Formula	Symmetry	Theory	Result
In3NAs2	I-4m2, tetragonal	PET-OMat-S (machine-learned potential)	unit cell volume 292.3 Å³; number of atoms in the cell 12
hafnium indium carbide	R-3m, rhombohedral	PET-MAD-S 1.6 (machine-learned potential)	cell volume (hexagonal axes) 209.1 Å³; number of atoms in the cell 12
VZr3C2N2	R3m, rhombohedral	PET-OMAD-S (machine-learned potential)	unit cell volume (hexagonal axes) 271.5 Å³; number of atoms in the cell 24; volume per atom 11.31 Å³
titanium nitride fluoride	Pmmn, orthorhombic	r²SCAN+D4	volume of the unit cell 68.76 Å³; number of formula units Z 2
PbInSb	P63mc, hexagonal	HSE06	volume of the unit cell (Z = 2) 192.4 Å³
Ga3SbAs2	P3m1, trigonal	PBE	cell volume V (6 atoms) 155.2 Å³; volume per atom 25.87 Å³
NiLi4TeO6	C2, monoclinic	PBE+U	conventional cell volume (Z = 2) 226.8 Å³; volume per atom 9.450 Å³
Ru9MoNb2	P-3m1, trigonal	LDA	unit cell volume (Z = 1) 166.4 Å³
CuZn2GaTe4	I-42m	HSE06	unit cell volume 453.6 Å³; number of formula units Z 2; volume per atom 28.35 Å³
Sn2Y	Cmcm, orthorhombic	r²SCAN	volume of the conventional unit cell 316.5 Å³; number of formula units Z 4; volume per atom 26.37 Å³
AgCuRu2	Pmmm, orthorhombic	optB88-vdW	unit cell volume 58.31 Å³; number of formula units Z 1; volume per atom 14.58 Å³
Ba2GaTaO6	P4/mmm	PBE	unit-cell volume 136.3 Å³; number of atoms in the cell 10
LaVON2	Cmcm	PBE	unit-cell volume 319.2 Å³; number of atoms in the cell 20
Cd2MgSb2	P42/nmc, tetragonal	r²SCAN+rVV10	conventional cell volume 1194 Å³; number of atoms in the cell 40; volume per atom 29.86 Å³
Zn4MgO5	I4/mmm, tetragonal	PBEsol	cell volume (20 atoms) 192.8 Å³
MgCdSSe	P3m1, trigonal	PBEsol	volume of the conventional unit cell 304.4 Å³; number of formula units Z 3